Calculated properties

| Crystal | Symmetry | Functional | WGP ER (λ = 193 nm) [dB] | Wire-grid transmission for the passed polarisation at 193 nm [%] |
|---|---|---|---|---|
| Sb4SiS7 | P-3m1 | Meep, on r²SCAN with the gap of HSE06 | 14.3 | 28 |
| cobalt iron sulfide CoFe2S3 | Pmmn | Meep, on r²SCAN with the gap of HSE06 | 20.5 | 36 |
| gallium sulfide Ga4S | I4/m | Meep, on r²SCAN+rVV10 | 7.7 | 28 |
| Al8Ti8Ta5Nb3O48 | P1 | Meep, on r²SCAN with the gap of HSE06 | 48.8 | 27 |
| LiGaO2 | Pna21 | Meep, on r²SCAN with the gap of HSE06 | 6.7 | 64 |
| NaGe3N4 | Aea2 | Meep, on r²SCAN+rVV10 with the gap of HSE06 | 31.9 | 26 |